DFT results

monoclinic GaAgTe4 (space group P2/m), under 1 GPa pressure by HSE06 hybrid DFT -> density of states within about 0.2 eV of the Fermi level 0.257 states/eV per atom
Ta4Pt (space group R-3m) by HSE06 hybrid DFT -> density of states within about 0.2 eV of the Fermi level 0.789 states/eV per atom
tetragonal Mg2CuAl(110) (space group P4mm), 6.4 Å thick film by HSE06 hybrid DFT (remark: doubtful) -> density of states within about 0.2 eV of the Fermi level 0.306 states/eV per atom
tetragonal RhNi3Cu4 (space group I4/mmm), under 5 GPa pressure by r2SCAN+rVV10 -> density of states within about 0.2 eV of the Fermi level 1.153 states/eV per atom, spin polarisation near the Fermi level -69.86 %, largest spin moment on one atom 0.698 μB
Zr3Se (space group Cmcm) by DFT (PBEsol) -> density of states within about 0.2 eV of the Fermi level 0.616 states/eV per atom
monoclinic Nb3VCo2Si4 (space group C2) by DFT (PBEsol) -> density of states within about 0.2 eV of the Fermi level 0.681 states/eV per atom, shear modulus (Hill average) 129.9 GPa, Young's modulus (Hill average) 325.1 GPa, Poisson's ratio (Hill average) 0.251, longitudinal speed of sound in a polycrystal 7.537 km/s, transverse speed of sound in a polycrystal 4.346 km/s
tetragonal Ta2Co (space group I4/mcm), biaxially strained by -2% in the (001) plane by HSE06 hybrid DFT -> density of states within about 0.2 eV of the Fermi level 0.632 states/eV per atom, energy relative to the unstrained cell 19.21 meV/atom, mean in-plane stress, positive in tension -10.37 GPa
Y2Hf3N4 (space group P-3m1) by DFT (PBEsol) -> density of states within about 0.2 eV of the Fermi level 0.320 states/eV per atom
orthorhombic TiCuGa2 (space group Cmcm) by DFT (PBEsol) -> density of states within about 0.2 eV of the Fermi level 0.661 states/eV per atom, shear modulus (Hill average) 51.79 GPa, Young's modulus (Hill average) 136.9 GPa, Poisson's ratio (Hill average) 0.322, longitudinal speed of sound in a polycrystal 5.230 km/s, transverse speed of sound in a polycrystal 2.682 km/s
RhAg5 (space group P4/mmm) by DFT-LDA -> density of states within about 0.2 eV of the Fermi level 0.710 states/eV per atom, spin polarisation near the Fermi level -15.00 %, largest spin moment on one atom 0.293 μB
cubic WCu7 (space group Fm-3m), constrained to the WCo7 lattice by DFT (PBEsol) -> density of states within about 0.2 eV of the Fermi level 0.931 states/eV per atom, largest spin moment on one atom 0.000 μB
monoclinic InGeTe3(010) (space group P21/m), 8.5 Å thick film by r2SCAN meta-GGA -> density of states within about 0.2 eV of the Fermi level 0.350 states/eV per atom
cubic MnIrCoGe (space group F-43m), under 12 GPa pressure by DFT-LDA -> density of states within about 0.2 eV of the Fermi level 0.561 states/eV per atom, mean Fermi velocity 3.184 10⁵ m/s, spin polarisation near the Fermi level -10.03 %, largest spin moment on one atom 3.147 μB
trigonal NaLiBe2Sb2 (space group P-3m1), constrained to the NaLiBe2As2 lattice by DFT (PBEsol) -> density of states within about 0.2 eV of the Fermi level 0.151 states/eV per atom
orthorhombic TaW3Pt2 (space group Cmmm) by optPBE-vdW -> density of states within about 0.2 eV of the Fermi level 0.596 states/eV per atom
trigonal TaSi4C5 (space group P3m1) by r2SCAN meta-GGA -> density of states within about 0.2 eV of the Fermi level 0.259 states/eV per atom
cubic TiMn2Ga (space group Fm-3m), biaxially strained by -1.2% in the (001) plane by r2SCAN meta-GGA (remark: doubtful) -> density of states within about 0.2 eV of the Fermi level 0.722 states/eV per atom, mean Fermi velocity 4.067 10⁵ m/s, spin polarisation near the Fermi level -25.33 %, largest spin moment on one atom 3.215 μB, energy relative to the unstrained cell 1.638 meV/atom, mean in-plane stress, positive in tension -1.411 GPa
tetragonal NbMo2Pt (space group P42/mmc) by DFT (PBEsol) -> density of states within about 0.2 eV of the Fermi level 1.161 states/eV per atom, shear modulus (Hill average) 95.36 GPa, Young's modulus (Hill average) 255.5 GPa, elastic constant C11 502.2 GPa, elastic constant C12 159.2 GPa, elastic constant C13 151.1 GPa
ZrPt3Si2 (space group P6/mmm) by HISS -> density of states within about 0.2 eV of the Fermi level 0.556 states/eV per atom
hexagonal V4B2SnGe (space group P-6m2) by DFT (PBEsol) -> density of states within about 0.2 eV of the Fermi level 0.675 states/eV per atom, shear modulus (Hill average) 93.56 GPa, Young's modulus (Hill average) 237.3 GPa, elastic constant C11 256.9 GPa, elastic constant C12 102.0 GPa, elastic constant C13 139.9 GPa
tetragonal BaScNi2Si2 (space group P4mm) by HSE06 hybrid DFT -> density of states within about 0.2 eV of the Fermi level 0.518 states/eV per atom, shear modulus (Hill average) 23.02 GPa, Young's modulus (Hill average) 58.44 GPa, elastic constant C11 121.2 GPa, elastic constant C12 17.08 GPa, elastic constant C13 38.53 GPa
D1a WNi4, -1.2% uniaxial deformation along [110] by r2SCAN meta-GGA -> density of states within about 0.2 eV of the Fermi level 0.879 states/eV per atom, energy relative to the unstrained cell 1.311 meV/atom, uniaxial stress, positive in tension -2.800 GPa
tetragonal SnTe3 (space group P4/mmm) by DFT (PBEsol) (remark: doubtful) -> density of states within about 0.2 eV of the Fermi level 0.519 states/eV per atom, mean Fermi velocity 9.366 10⁵ m/s
tetragonal PtPd3Ni4 (space group I4/mmm) by HSE06 hybrid DFT -> density of states within about 0.2 eV of the Fermi level 0.402 states/eV per atom, spin polarisation near the Fermi level -49.93 %, largest spin moment on one atom 1.287 μB